With r²SCAN+rVV10 shifted to the HSE06 gap, we obtain for RbBaPSe4 (space group P21/m) a long-wavelength index of refraction of 2.21, an optical permittivity ε_opt of 4.89, a n at 589 nm of 2.34, a long-wavelength refractive-index anisotropy of 0.063, a Δn(589 nm) of 0.110 and an absorption threshold for vertical transitions at α = 1 μm⁻¹ of 2.57 eV.
Calculations on CsMnGe2Br8 (space group P-1) with r²SCAN+U+rVV10 shifted to the HSE06 gap yield a long-wavelength index of refraction of 2.25, an optical permittivity ε_opt of 5.04, a n at 589 nm of 1.92, a long-wavelength refractive-index anisotropy of 0.308, a Δn(589 nm) of 0.238 and an absorption threshold for vertical transitions at α = 1 μm⁻¹ of 1.13 eV.
With r²SCAN+rVV10 shifted to the HSE06 gap, we obtain for Tl3US4 (space group Cmmm) a long-wavelength index of refraction of 2.87, an optical permittivity ε_opt of 8.22, a n at 589 nm of 3.15, a long-wavelength refractive-index anisotropy of 0.172, a Δn(589 nm) of 0.215 and an absorption threshold for vertical transitions at α = 1 μm⁻¹ of 1.07 eV.
Calculations on LiNiIrF6 (space group P42nm) with r²SCAN+U shifted to the HSE06 gap yield a long-wavelength index of refraction of 1.63, an optical permittivity ε_opt of 2.67, a n at 589 nm of 1.65, a long-wavelength refractive-index anisotropy of 0.037, a Δn(589 nm) of 0.039 and an Abbe number of 52.
With r²SCAN shifted to the HSE06 gap, we obtain for KErP4O12 (space group P21) a long-wavelength index of refraction of 1.60, an optical permittivity ε_opt of 2.57, a n at 589 nm of 1.61, a long-wavelength refractive-index anisotropy of 0.007, a Δn(589 nm) of 0.008 and an Abbe number of 82.
Calculations on CsYSnBr6 (space group P312) with r²SCAN+rVV10 shifted to the HSE06 gap yield a long-wavelength index of refraction of 1.87, an optical permittivity ε_opt of 3.49, a n at 589 nm of 1.94, a long-wavelength refractive-index anisotropy of 0.048, a Δn(589 nm) of 0.065 and an Abbe number of 17.
Calculations on CdZnTeSe (space group R3m) with r²SCAN+rVV10 shifted to the HSE06 gap yield a long-wavelength index of refraction of 2.69, an optical permittivity ε_opt of 7.22, a n at 589 nm of 2.82, a long-wavelength refractive-index anisotropy of 0.034, a Δn(589 nm) of 0.183 and an absorption threshold for vertical transitions at α = 1 μm⁻¹ of 0.85 eV.
With r²SCAN shifted to the HSE06 gap, we obtain for Y3Re2O10 (space group C2/m) a long-wavelength index of refraction of 2.53, an optical permittivity ε_opt of 6.38, a n at 589 nm of 2.83, a long-wavelength refractive-index anisotropy of 0.445, a Δn(589 nm) of 1.963 and an absorption threshold for vertical transitions at α = 1 μm⁻¹ of 1.47 eV.
Calculations on LiPb2YSe4 (space group P2/m) with r²SCAN shifted to the HSE06 gap + spin-orbit coupling yield a long-wavelength index of refraction of 3.13, an optical permittivity ε_opt of 9.77, a n at 589 nm of 3.73, a long-wavelength refractive-index anisotropy of 0.151, a Δn(589 nm) of 0.297 and an absorption threshold for vertical transitions at α = 1 μm⁻¹ of 1.43 eV.